We ran DFT (r2SCAN) on MnAu6Sn [P4/mmm, No. 123] and found that its density of states at the Fermi level with spin-orbit coupling is 0.37 per eV per atom.

When ZrAuGaSn [Pmmm, No. 47] is calculated with DFT (r2SCAN), the density of states at the Fermi level with spin-orbit coupling is 0.39 per eV per atom.

When CaAu3Ga2 [C2/m, No. 12] is calculated with DFT (r2SCAN), the density of states at the Fermi level with spin-orbit coupling is 0.31 per eV per atom.

When YNiSn3 [I4mm, No. 107] is calculated with DFT (r2SCAN), the density of states at the Fermi level with spin-orbit coupling is 0.40 per eV per atom.

When Fe2Pt4Cu3 [C2/m] is calculated with DFT (r2SCAN), the density of states at the Fermi level with spin-orbit coupling is 0.41 per eV per atom and the E_coh with spin-orbit coupling is 4.84 eV/atom.

We ran DFT (r2SCAN) on HoPdTl [P-62m, No. 189] and found that its density of states at the Fermi level with spin-orbit coupling is 0.71 per eV per atom.

We ran DFT (r2SCAN) on La3Pt5 [C2/m] and found that its density of states at the Fermi level with spin-orbit coupling is 0.41 per eV per atom and its E_coh with spin-orbit coupling is 5.72 eV/atom.

We ran DFT (r2SCAN) on La2Ir4PdGe3 [P-4m2, No. 115] and found that its density of states at the Fermi level with spin-orbit coupling is 0.48 per eV per atom.